Simulation summary

formula & space group & theory & result \\
\hline
PdRh5Ti3 & #193 & r2SCAN & imaginary dielectric function ε2 (interband only) at 0.5 eV 60; imaginary dielectric function ε2 (interband only) at 0.75 eV 26; imaginary dielectric function ε2 (interband only) at 1 eV 21; imaginary dielectric function ε2 (interband only) at 1.25 eV 22; imaginary dielectric function ε2 (interband only) at 1.5 eV 28; imaginary dielectric function ε2 (interband only) at 2 eV 45 \\
La2Zn3GaAl4 & P-4m2 & r2SCAN & ε1 at 633 nm 0.68; imaginary dielectric function ε2(633 nm) 29 \\